| compound | space group | theory | remark | result |
|---|---|---|---|---|
| ZnGa2Se2S2 | C2 | HISS+SOC | - | cell volume V (Z = 2) 311.1 Å³ |
| monoclinic Ru2O2I3Br | No. 5 | rev-vdW-DF2 | - | cell volume 373.9 Å³; number of formula units Z 2 |
| Ni3Y2S2 | R-3m | r2SCAN meta-GGA | - | unit cell volume (hexagonal axes, 21 atoms) 354.5 Å³ |
| InAl2BAs4 | Cm | r2SCAN meta-GGA | - | unit cell volume 348.5 Å³; number of formula units Z 2 |
| orthorhombic Cs2NiPd2Se4 | No. 69 | SevenNet-0 (machine-learned potential) | - | volume of the unit cell (36 atoms) 1063 Å³ |
| LiSr6Al6SbO18 | R-3 | r2SCAN meta-GGA | - | conventional cell volume (hexagonal axes, 96 atoms) 1328 Å³ |
| HgTiO3 | R-3c | r2SCAN meta-GGA | - | cell volume V (hexagonal axes, 30 atoms) 342.6 Å³ |
| Ba2Zn2BiSbF2 | P4mm | r2SCAN meta-GGA | - | cell volume (8 atoms) 197.3 Å³ |
| tetragonal BaCaF4 | No. 141 | DFT (PBE) | - | unit cell volume 408.5 Å³; number of atoms in the cell 24 |
| rhombohedral MoB3 | No. 166 | r2SCAN meta-GGA | - | unit cell volume (hexagonal axes, 24 atoms) 202.8 Å³ |
| cubic Mn3Si | No. 223 | MACE-MPA-0 (machine-learned potential) | - | volume of the unit cell 88.97 Å³; number of formula units Z 2 |
| CePt2Be2N | I4/mmm | DFT (PBEsol) | - | unit cell volume 163.9 Å³; number of formula units Z 2; volume per atom 13.66 Å³ |
| C5H6N4O3 | P21/c | r²SCAN+rVV10 | - | conventional cell volume 612.0 Å³; number of atoms in the cell 72; volume per atom 8.500 Å³ |
| orthorhombic BaPbPBr | No. 25 | LAK | - | unit-cell volume 183.4 Å³; number of atoms in the cell 4; volume per atom 45.85 Å³ |
| tetragonal Tl2SrF4 | No. 139 | vdW-DF-cx | - | volume of the unit cell (Z = 2) 276.4 Å³; volume per atom 19.74 Å³ |
| monoclinic Na2Mn2RhO6 | No. 12 | r²SCAN+U | - | volume of the conventional unit cell (Z = 2) 250.1 Å³ |
| monoclinic Cs3KAu2Bi2 | No. 6 | DFT-LDA | doubtful: it relaxed to a cell whose proportions differ from the given one's by over 8% | conventional cell volume 299.5 Å³; number of formula units Z 1 |
| L10 MnGa | P4/mmm | DFT (PBEsol) | - | cell volume V 25.87 Å³; number of formula units Z 1; volume per atom 12.93 Å³ |
| orthorhombic MnRu3Co2 | No. 38 | r2SCAN meta-GGA | - | conventional cell volume (Z = 2) 143.5 Å³; volume per atom 11.96 Å³ |
| TaHS2 | P63/mmc | rev-vdW-DF2 | - | volume of the conventional unit cell 121.4 Å³; number of atoms in the cell 8; volume per atom 15.18 Å³ |
| monoclinic Hg3Zn3Se3STe2 | No. 8 | DFT (PBEsol) | - | unit-cell volume 641.1 Å³; number of formula units Z 2 |
| Al2CrTe4 | P-3m1 | r2SCAN meta-GGA | - | volume of the conventional unit cell 216.7 Å³; number of formula units Z 1; volume per atom 30.96 Å³ |
| TaC | P63/mmc | PET-OMAD-S (machine-learned potential) | - | conventional cell volume (Z = 2) 51.68 Å³ |
| monoclinic Ni7Ge8 | No. 10 | r2SCAN meta-GGA | - | volume of the conventional unit cell (15 atoms) 204.6 Å³ |
| tetragonal Cs2NbI4F2 | No. 139 | r²SCAN+rVV10 | - | unit cell volume 701.1 Å³; number of formula units Z 2; volume per atom 38.95 Å³ |
| tetragonal CsRbF2 | No. 123 | DFT (PBEsol) | - | cell volume V 97.92 Å³; number of atoms in the cell 4 |
| hexagonal Sc3AgGa5 | No. 189 | DFT (PBEsol) | - | conventional cell volume (9 atoms) 156.7 Å³ |
| monoclinic In3Al2Ga2SbAs6 | No. 8 | HSEsol | - | cell volume 707.3 Å³; number of atoms in the cell 28; volume per atom 25.26 Å³ |
| monoclinic RhNi5Cu6 | No. 10 | DFT (PBEsol) | - | cell volume V 133.4 Å³; number of atoms in the cell 12 |
| antiperovskite Ca3AuN | - | r2SCAN meta-GGA | - | unit-cell volume 111.0 Å³; number of formula units Z 1 |
| tetragonal Li4Be2SnGe | No. 115 | DFT-LDA | - | unit cell volume 102.7 Å³; number of formula units Z 1 |
| Ni3Cu5 | Fmmm | r2SCAN meta-GGA | - | unit cell volume (32 atoms) 352.9 Å³; volume per atom 11.03 Å³ |